Within r2SCAN+rVV10 with HSE06 band edges, strontium on the cesium site (Sr<sub>Cs</sub>) in Cs<sub>2</sub>Ni<sub>3</sub>S<sub>4</sub> [P6<sub>3</sub>/mmc, hexagonal] (under the most favorable growth conditions for the defect) (remark: further charges may be stable) is found to have an energy of defect formation with the Fermi level at the gap centre of 1.80 eV.